compound & symmetry & case & experiment & method & result \\
\hline
Na₂Ti₃O₇ (sodium titanium oxide) & P2₁/m & - & heat capacity 229.5 J/(mol K) (monoclinic, 298.15 K) & r²SCAN & CV at 50 K 32 J/(mol K); CV at 100 K 96 J/(mol K); CV at 200 K 185 J/(mol K); CV at 298 K 229 J/(mol K); CV at 600 K 277 J/(mol K); CV at 1000 K 290 J/(mol K) \\
ScTaB₄ (scandium tantalum boride) & P6/mmm & - & - & r²SCAN & energy above the hull (EAH) 11 meV/atom; cohesive energy per atom 7.06 eV per atom; D(EF) 0.13 per eV per atom; γ_band 1.92 mJ/(mol K²); mass per unit volume 7.89 g/cm³; formation energy with SOC -0.935 eV per atom \\
V-Ru-Co-Pd compound VRuCoPd & Pmmm & - & - & PBEsol+DMFT & electronic specific heat coefficient 13.324 mJ/(mol K²) \\
Lu-Pd-Ni compound Lu₃PdNi₂ & P4/mmm & -2% biaxial strain in the (100) plane & - & PBEsol+DMFT & electronic specific heat coefficient 8.214 mJ/(mol K²) \\